| Compound | Space group | System | Theory | Remark | Result |
|---|---|---|---|---|---|
| 24R-silicon carbide | - | - | r²SCAN | signs depend on the cell's orientation | lattice contribution to the linear electro-optic coefficient r33 0.64 pm/V; lattice contribution to the linear electro-optic coefficient r13 -0.25 pm/V; lattice contribution to the linear electro-optic coefficient r51 -0.24 pm/V; lattice contribution to the linear electro-optic coefficient r22 -0.08 pm/V |
| Ge4 Ir3 | C2/m, monoclinic | - | r²SCAN | - | volume per atom 17.6 Å^3/atom |
| amorphous Sb39Se28S19Te14 | - | - | r2SCAN+rVV10 | a learned potential made the glass | mass per unit volume 5.068 g cm⁻³; modulus of elasticity 20.933 GPa; mean bond length ⟨d⟩ 2.655 Å; formation energy -0.153 eV per atom |
| F18 P2 Sr1 Xe3 | C2/m, monoclinic | - | r2SCAN+rVV10 | - | enthalpy of formation -2.26 eV per atom |
| bismuth telluroiodide | P21/m, monoclinic | tellurium-site vacancy (V_Te) | r2SCAN+rVV10 with HSE06 band edges | further charges may be stable | zero-phonon line energy E_ZPL for capture of a hole by the defect with charge -2 1.09 eV; lattice relaxation energy for hole capture by the -2 charge state 0.53 eV; average phonon energy for hole capture in charge state -2 5 meV; lower-bound estimate of the Huang–Rhys parameter S for hole trapping in charge state -2 99.5; classical nonradiative hole-trapping barrier (defect charge -2 before capture) 0.15 eV; PL peak position for radiative hole capture by the -2 charge state 0.56 eV |
| amorphous Ga11Sb11Se56.9Te21.1 | - | - | a learned potential | - | density (d) 5.006 g cm⁻³; atomic number density ρ0 32.453 atoms/nm³ |
| Ba3 O9 Sb2 Sr1 | P-1, triclinic | strontium-site vacancy (V_Sr), Wyckoff position 1b at (0, 0, 0.5) | r2SCAN with HSE06 band edges | - | charge-state transition level (4+/3+) referenced to the VBM 0.62 eV; charge-state transition level (4+/3+) under the CBM 4.50 eV; charge-state transition level (3+/2+) referenced to the VBM 0.91 eV; charge-state transition level (3+/2+) under the CBM 4.21 eV; charge-state transition level (2+/+) referenced to the VBM 0.97 eV; charge-state transition level (2+/+) under the CBM 4.16 eV |
| Ca3 Ga1 P3 | Pnma, orthorhombic | - | r²SCAN | - | effective electron mass in the b direction 0.15 m0; electron effective mass along the a axis 0.73 m0; me*[001] 1.8 m0 |
| Rh1 Sr2 Zn5 | I4mm, tetragonal | - | r²SCAN | - | σ_abs/V for a small spherical nanoparticle in water at λ = 400–700 nm 29 μm²/μm³; σ_abs/V for a small spherical nanoparticle in water at λ = 700–1350 nm 5.3 μm²/μm³ |
| Ba3 Ca1 O9 U2 | P-3m1, trigonal | - | r2SCAN+U | - | number of electrons in occupied 5p states per Ba atom 5.9; occupied Ba 5p band centre relative to the VBM -12.70 eV; number of electrons in occupied 6d states per U atom 1.7; occupied U 6d band centre relative to the VBM -4.07 eV; number of electrons in occupied 5f states per U atom 2.6; occupied U 5f band centre relative to the VBM -1.68 eV |
| Be1 Sb2 Si1 | I-42d, tetragonal | (101) surface plane, a half-occupied layer of Sb termination above Be | r2SCAN+rVV10 | - | specific surface energy 0.96 J/m^2 |
| amorphous Hf52Nb22Ti15Al11 oxide | - | - | r2SCAN+rVV10 | a learned potential made the glass | mass per unit volume 6.960 g cm⁻³; modulus of elasticity 120.788 GPa; mean number of nearest neighbours around a cation 5.933; mean bond length ⟨d⟩ 2.032 Å; formation energy -3.401 eV per atom |
| Hf1 O3 Sn1 | R3m, rhombohedral | - | HSE | - | enthalpy of formation -2.54 eV per atom |
| O1 Pt1 Sc4 Sn1 | Cmcm, orthorhombic | - | r²SCAN | - | Sc–O nearest-neighbor distance 2.15 Å; Sc–Pt nearest-neighbor distance 2.63 Å; Sc–Sn nearest-neighbor distance 2.86 Å |
| Ca1 Co1 O1 S1 | Cmc21, orthorhombic | neutral hydrogen at an interstitial site (H_i), cell size N_atoms = 32 | BEEF-vdW | - | net spin magnetisation per cell 0.917 μ_B; maximum site-projected spin moment 2.156 μ_B |
| S2 Tb1 Tl1 | R-3m, rhombohedral | - | HSE | 4f levels left out | calculated min. direct gap 3.17 eV; calculated band gap including spin-orbit coupling 2.00 eV; calculated lowest direct bandgap including spin-orbit interaction 3.12 eV |
| Ca7 Mg4 Ni1 O12 | P3m1, trigonal | (01-12) surface plane | r²SCAN | - | specific surface energy 1.28 J/m^2 |
| Pd2 Pt8 Ru1 | C2/m, monoclinic | - | r²SCAN | - | Ru–Pt nearest-neighbor distance 2.73 Å; NN Pt–Pt separation 2.74 Å; NN Pd–Pd separation 2.77 Å |
| O2 S22 Sr6 V9 | P-1, triclinic | - | r²SCAN | - | electron effective mass me* at 11° from c 12 m0 |
| CaPd9Bi2 | P4/mmm | - | r²SCAN | - | Bi NQCC (absolute value) 4.29 MHz; highest ν_NQR(Bi) 0.715 MHz |
| Ag2 Ba1 Sn1 Zn1 | Imm2, orthorhombic | - | PET-MAD-S 1.6 (machine-learned potential) | - | incompressibility 46 GPa |
| Fe1 Mn3 N4 | I-42m, tetragonal | - | HSE | - | calculated band gap in one spin channel 2.84 eV |
| Au9 Ca2 Mg1 Zn2 | C222, orthorhombic | - | r²SCAN | - | DOS(EF) (with SOC) 0.27 per eV per atom |
| Cu1 Pt1 Ta1 | Imm2, orthorhombic | - | r²SCAN | - | imaginary dielectric function ε2 (interband only) at 3 eV 19; imaginary dielectric function ε2 (interband only) at 5 eV 13 |
| Fd-3m Gd2Sn2O7(110) on Pm-3m BaSnO3(110) | - | - | r2SCAN+rVV10 | - | interface separation energy 1.24 J/m^2; shortest distance across the interface 2.06 Å; interfacial dipole energy -0.766 eV |
| Cu4 La11 Zn9 | Cmmm, orthorhombic | - | r²SCAN | - | number of electrons in occupied 5d states per La atom 2.7; barycentre of the filled part of the La 5d band referenced to the Fermi energy -1.70 eV; number of electrons in occupied 4f states per La atom 0.2; barycentre of the filled part of the La 4f band referenced to the Fermi energy -1.15 eV; number of electrons in occupied 3d states per Cu atom 9.6; barycentre of the filled part of the Cu 3d band referenced to the Fermi energy -3.46 eV |
| Na1 Np1 S2 | I41/amd, tetragonal | - | r²SCAN | - | Nv at 300 K 3.7e+19 cm⁻³; separation of the two highest valence bands in the VBM spin channel 0.07 eV; energy distance to the opposite-spin VBM 2.17 eV |
| Pb(111) on CeO2(111) (fluorite structure) | - | - | r2SCAN+rVV10 with HSE06 band edges | - | n-SBH 0.82 eV |
| Ti2Mo | Pnma | - | r²SCAN | - | maximum ρλ over the transport axes 15.7 ×10⁻¹⁶ Ω m² |
| Mn1 Po2 Rb2 S6 | P63/mcm, hexagonal | - | r2SCAN+rVV10 | - | average QTAIM charge of Rb 0.82 e; average QTAIM charge of Mn 1.29 e; average QTAIM charge of Po 1.47 e; average QTAIM charge of S -0.98 e |
| Ba1 N4 Np2 | Fd-3m, cubic | - | r²SCAN | - | net magnetization 0.37 T |
| Ba3 Co1 O9 Ru2 | Cmcm, orthorhombic | - | r2SCAN+U | - | rms displacement u_rms of Ba along [100] at T = 298 K 0.081 Å; root mean square displacement (RMSD) of Ba along the crystallographic b axis at 298 K 0.081 Å; rms displacement of Ba along c at 298 K 0.089 Å; rms displacement u_rms of Co along [100] at T = 298 K 0.070 Å; root mean square displacement (RMSD) of Co along the crystallographic b axis at 298 K 0.069 Å; rms displacement of Co along c at 298 K 0.071 Å |